{"compound": "Ge1 Se3 Tl2", "space_group": "P1̄", "method": "r2SCAN+rVV10", "formation energy from the elements [eV per atom]": -0.4}